Simulation summary

HSE06+BSE gives monoclinic Nb2TiSrO8 (C2/m) (at the lattice parameters of SrGeNb2O8) an E_b (lowest direct exciton) of 0.943 eV, a first bright exciton energy E_X of 3.867 eV and a refractive index at λ = 589 nm from the Bethe–Salpeter equation of 2.102.